Formula, Space group, Case, Method, Result
Bi2Si3O9, #176, "Sm incorporated on the Bi sublattice, in the growth that favours it most", r²SCAN with HSE06 band edges, formation energy E_f of the defect with charge +1 for a Fermi level at the top of the valence band -0.03 eV; formation energy E_f of the defect with charge 0 for a Fermi level at the top of the valence band 0.48 eV
BaCuSi2P3, #11, "N incorporated on the P sublattice, site 4f at 0.38 0.55 0.25, in the growth that favours it most", r²SCAN with HSE06 band edges, formation energy E_f of the defect with charge 0 for a Fermi level at the top of the valence band 1.93 eV
weberite-type calcium pyroantimonate, -, "F incorporated on the O sublattice, site 8h at 0 0.09 0.27, in the growth that favours it most", r²SCAN with HSE06 band edges, formation energy E_f of the defect with charge +1 for a Fermi level at the top of the valence band -2.40 eV; formation energy E_f of the defect with charge -1 for a Fermi level at the top of the valence band 4.26 eV
Ba2MgAs2, #36, "Ba-site vacancy, site 4a at 0 0.04 0, in the growth that favours it most", r²SCAN+rVV10 with HSE06 band edges, formation energy E_f of the defect with charge -1 for a Fermi level at the top of the valence band 3.43 eV; formation energy E_f of the defect with charge -2 for a Fermi level at the top of the valence band 3.67 eV